Calculated properties

Compound & Symmetry & Functional & r2SCAN Sommerfeld coefficient [mJ/(mol K²)] \\
\hline
YRuH$_3$ & Cmcm, orthorhombic & r2SCAN with the coupling to phonons & 5.75 \\
BaIr$_2$BP & I4mm, tetragonal & r2SCAN with the coupling to phonons & 3.31 \\
ErNb$_3$C$_4$ & R$\bar{3}$m, rhombohedral & r2SCAN with the coupling to phonons & 11.99 \\
NaPdH3 & Pm-3m & r2SCAN with the coupling to phonons & 1.81 \\
CaTi$_2$N$_3$ & P$\bar{3}$m1, trigonal & r2SCAN with the coupling to phonons & 7.05 \\
CaPdH$_2$ & P4/mmm, tetragonal & r2SCAN with the coupling to phonons & 3.23 \\
Tc6RuRh & P-6m2 & r2SCAN with the coupling to phonons & 28.95 \\
SrPtC$_3$ & P6/mmm, hexagonal & r2SCAN with the coupling to phonons & 2.93 \\